{"formula": "cuprite (Cu₂O)", "xc": "LDA", "conventional cell volume (Z = 2) [Å³]": 73.11}